DFT results

crystal & symmetry & method & result \\
\hline
orthorhombic MgSbS & Pmn2₁, no. 31 & GAM & cell volume V (Z = 2) 145.2 Å³; volume per atom 24.20 Å³ \\
W & - & DFT (r2SCAN) & cell volume V 31.95 Å³; number of atoms in the cell 2; volume per atom 15.98 Å³ \\
CaAg2 & C2/m & DFT (LDA) & cell volume V (Z = 4) 256.1 Å³ \\
monoclinic Mo₉Si & P2/m, no. 10 & DFT (r2SCAN) & cell volume V (Z = 4) 616.0 Å³ \\